At the WC level, FeNi5 in P4/mmm (remark: another spin order may be lower) shows a total spin moment of 5.65 μB/formula unit. According to DFT-PBEsol, Fe3IrSi4 (iron iridium silicide) in R3 (remark: other calculations of this phase find no net moment) has a net moment per formula unit of 1.12 μB. According to hybrid DFT (HSE06), wurtz-stannite Cu2CdSiSe4 has a total spin moment of 0.00 μB/formula unit. According to DFT (r2SCAN), LiHgFeF6 (lithium mercury iron fluoride) in P-31c has a total spin moment of 0.00 μB per formula unit. According to r2SCAN+rVV10, HgBe4Te5 (mercury beryllium telluride) in I-4m2 has a total magnetic moment of 0.00 μB per formula unit. According to LDA+U, VO3 (vanadium oxide) in P6322 (remark: doubtful: the run may have ended in a false, metastable or unconverged electronic or spin state) has a total magnetic moment per formula unit of 0.00 μ_B. At the r2SCAN+rVV10 level, Rb3LaSb2 (rubidium lanthanum antimonide) in Ibam shows a total spin moment of 0.00 μB per formula unit. According to DFT-PBEsol, YMnC in P42/mmc (remark: not the ground state) has a net magnetic moment of 2.11 μB per formula unit. At the DFT (r2SCAN) level, CaCoSb2 in P4/nmm (remark: another spin order may be lower) shows a magnetic moment of 0.93 μB/formula unit. According to DFT (r2SCAN), LaCe3B24 (lanthanum cerium boride) in P4/mmm has a magnetic moment per formula unit of 3.4 μB. According to r2SCAN-L, Ti5V2N8 (titanium vanadium nitride) in C2/m has a magnetic moment per formula unit of 0.00 μB. According to hybrid DFT (HSE06), chalcopyrite BeCN2 has a net magnetic moment of 0.00 μB/formula unit.